Pd8Se (I4/mmm) | r2SCAN meta-GGA | unit cell volume (Z = 2): 272.9 Å³